Calculated properties

Crystal  Symmetry  Method  Volume of the unit cell [Å³]  Number of atoms in the cell
W2MoS6  #156  rVV10  166.9  9
CsHgSiTe3  #2  DFT-PBEsol  428.6  12